DFT results

* cubic TaRu7 (Fm-3m, No. 225): DFT-PBEsol unit-cell volume 442.9 Å³, number of atoms in the cell 32
* EuPb2Bi (P4/mmm): r2SCAN+rVV10 unit-cell volume (Z = 1) 119.4 Å³
* hexagonal MoReS2Se2 (P-6m2, No. 187): PBE+D3(BJ) unit-cell volume (6 atoms) 111.8 Å³
* tetragonal ordered Mg0.6Zn0.4O (I4/mmm, No. 139): rigid-ion Morse (force field) unit-cell volume (20 atoms) 186.8 Å³, volume per atom 9.338 Å³
* lacunar spinel GaMo4Se8: DFT-r2SCAN unit-cell volume (52 atoms) 1077 Å³
* hexagonal Na6MgO4 (P6_3mc, No. 186): DFT-r2SCAN unit-cell volume 287.1 Å³, number of formula units Z 2, volume per atom 13.05 Å³
* tetragonal NbMn2Co4Sb4 (P4/mmm, No. 123): DFT-r2SCAN unit-cell volume (Z = 1) 212.4 Å³, volume per atom 19.31 Å³
* monoclinic Hf2PtGe2 (C2/m, No. 12): DFT-r2SCAN unit-cell volume (20 atoms) 354.0 Å³